{"compound": "trigonal Ba₂H₃I", "space_group": "P3̄m1", "method": "a symmetry test for piezoelectricity", "max. piezoelectric shear coefficient d_shear [pC/N]": 0.0}